TaFeB4 (P6/mmm, #191) by DFT-r2SCAN -> unit-cell volume 51.30 Å³, number of formula units Z 1
Sr8Hg8OS15 (P1, #1) by HSEsol -> unit-cell volume (Z = 1) 851.5 Å³, volume per atom 26.61 Å³
Fe4Pd3Pt2 (Imm2, #44) by DFT-r2SCAN -> unit-cell volume (Z = 2) 252.3 Å³
bcc iron (Im-3m, #229) by PW91 -> unit-cell volume 22.91 Å³, number of atoms in the cell 2
BaNiZnGe2 (F222) by DFT-PBEsol -> unit-cell volume (Z = 4) 392.2 Å³
HgAl2C2 (P-3m1, #164) by DFT-r2SCAN -> unit-cell volume (5 atoms) 65.95 Å³
Fe6NiGaN2 (Fm-3m, #225) by DFT-r2SCAN -> unit-cell volume 432.4 Å³, number of formula units Z 4, volume per atom 10.81 Å³
layered LiCoO2 (R-3m) by SevenNet-0 (machine-learned potential) -> unit-cell volume (hexagonal axes, 12 atoms) 97.95 Å³